Simulation summary

C4H8CdO6 in P21/c
functional: r2SCAN+rVV10 shifted to the HSE06 gap
real part of the refractive index at 589 nm with the electric field 57° off the a axis: 1.57
refractive index along the b axis at 589 nm: 1.64
n (λ = 589 nm, E at 21° to c): 1.70

Sc4Co3In in P4/mmm, #123
functional: r²SCAN
reflection dip wavelength λ_dip: 600 nm
minimum reflectance of the dip: 44 %

stannite Cu2ZnSiTe4 in I-42m, #121, Ru incorporated on the Zn sublattice, 1 in 5
functional: GGA-PBEsol
remark: doubtful
substitution energy: 2.24 eV

MnAu3 (0001) in P63/mmc, #194, 7.0 Å film
functional: HSE06
remark: not the ground state; doubtful
work function: 4.67 eV

Hf4Co3Al16 in P4/mmm, #123
functional: r²SCAN
imaginary part of the dielectric constant due to interband transitions at 0.5 eV: 54
imaginary part of the dielectric constant due to interband transitions at 0.75 eV: 42
imaginary part of the dielectric constant due to interband transitions at 1 eV: 37
imaginary part of the dielectric constant due to interband transitions at 1.25 eV: 35
imaginary part of the dielectric constant due to interband transitions at 1.5 eV: 30
imaginary part of the dielectric constant due to interband transitions at 2 eV: 23

CaIrSn in P4/nmm, at 3 GPa
functional: HSE06
remark: without LO-TO splitting
highest-frequency Γ mode without LO–TO splitting: 223 1/cm

NiPt in Pmc21, #26
functional: r2SCAN with spin–orbit coupling
upper bound on (BH)_max: 63 kJ/m³
spin-only saturation magnetization μ₀M_s: 0.56 T
experiment: NiPt (disordered, Fm-3m): saturation moment per atom 0.25 μB (disordered, vibrating sample magnetometer)

CuS2F in C2221, #20
functional: HSE06
calculated E_gap: 0.00 eV

AlB3SbAs3 in Pm, #6
functional: rMS-RPBEl
volume per atom: 17.3 Å^3/atom

Zr3Ti2S10 in P-1, Se substituting for S (site 2 of 5), 1 in 20
functional: r2SCAN+D3(BJ)
calculated largest spacing between adjacent energy levels near the Fermi level: 0.640 eV
calculated E_LUMO − E_HOMO: 0.640 eV

Zr6FeP2 in P-62m
functional: r²SCAN
DOS(EF): 0.67 per eV per atom

PtSbSe in Pmn21, #31
functional: r²SCAN
elastic stiffness constant C44: 37.5 GPa
elastic stiffness constant C55: 29.1 GPa
elastic stiffness constant C66: 21.2 GPa

IrGe in Pnma
functional: r2SCAN+rVV10
B0: 194 GPa

HfO2 in Pbca, #61
functional: r²SCAN
conduction-band effective mass: 0.93 m_0

ZnGeF6 in R-3, #148
functional: r²SCAN
F_vib including zero-point energy at 50 K: 58 meV per atom
F_vib including zero-point energy at 100 K: 56 meV per atom
F_vib including zero-point energy at 200 K: 46 meV per atom
F_vib including zero-point energy at 298 K: 27 meV per atom
F_vib including zero-point energy at 600 K: -68 meV per atom
F_vib including zero-point energy at 1000 K: -250 meV per atom

Ba2SbH in P4/nmm, #129
functional: TASK
conduction-band effective mass: 0.29 m_0

ordered BaS0.75Te0.25 in Pmmm, #47
functional: HSE06
calculated E_gap: 2.59 eV

Ti2S3 in R-3
functional: BEEF-vdW
calculated E_gap: 0.00 eV

Sr2YUS6 in P21/c
functional: HSE06
calculated smallest valence-to-conduction band separation at the same k-point: 2.65 eV

ScGeO2(BO3) in P21/c, #14
functional: r²SCAN
enthalpy of formation: -2.70 eV atom⁻¹

Cr3HfTi2N6 in P3m1, #156, neutral N-site vacancy (site 2 of 6), 48-atom cell
functional: r²SCAN
average nearest-neighbor outward relaxation at the defect site: -0.005 angstrom
largest displacement magnitude among host-lattice atoms: 0.052 angstrom

In3GaP2Sb2 in R3m, #160, neutral In-site vacancy (next to 4 P), 32-atom cell, from the pure elements
functional: GGA-PBEsol
defect formation energy: 3.40 eV

Nb6PdGa in Pm-3
functional: r²SCAN
remark: metallic, and in good metals electrons carry most of the heat
K/μ: 2.55
compressional wave velocity: 5.63 km/s
transverse speed of sound: 2.86 km/s
average speed of sound: 3.20 km/s
Debye temp.: 369 K
minimum lattice contribution to the thermal conductivity: 0.95 W/mK

ZrTi2Sn2S10 in C2/m, #12, nanosheet, 2 layers
functional: LDA
conduction-band effective mass: 0.53 m_0